At the PET-MAD-S 1.6 (machine-learned potential) level, Nb2GeSe (Imm2) shows a unit-cell volume (8 atoms) of 141.3 Å³. According to r²SCAN+U+rVV10, Sr4Mn3O8Cl2 (I4/mmm) has a conventional cell volume (34 atoms) of 473.3 Å³ and a volume per atom of 13.92 Å³. According to r²SCAN, SrNi (P6_3/mmc) has a cell volume (Z = 6) of 357.0 Å³ and a volume per atom of 29.75 Å³. According to r²SCAN, (NO2)Zr6(SO4)5F15 (P1) has a unit cell volume (Z = 1) of 832.5 Å³. According to PET-OMAD-S (machine-learned potential), GaAl2Sb3 (I-4m2) has a unit cell volume of 347.2 Å³, a number of formula units Z of 2 and a volume per atom of 28.93 Å³. According to r²SCAN+rVV10, RbAg2VS4 (P2) has a volume of the conventional unit cell of 217.5 Å³ and a number of formula units Z of 1. At the r²SCAN level, MgP2 (Cmc2_1) shows a volume of the conventional unit cell (Z = 8) of 517.9 Å³ and a volume per atom of 21.58 Å³. At the r²SCAN level, Ca2Ta3N6 (P6_3/mcm) shows a unit cell volume (22 atoms) of 288.9 Å³. At the PBE+D3 level, cementite (Fe3C) (Pnma) shows a volume of the conventional unit cell of 147.0 Å³ and a number of formula units Z of 4. At the r²SCAN level, ErSc3O6 (Ia-3) shows a conventional cell volume (80 atoms) of 998.4 Å³. According to optB86b-vdW, Te3I2 (C2/m) has a unit cell volume of 372.7 Å³ and a number of formula units Z of 2. At the PET-OMat-S (machine-learned potential) level, ZnZr3 (P-6m2) shows a volume of the unit cell of 87.23 Å³, a number of atoms in the cell of 4 and a volume per atom of 21.81 Å³.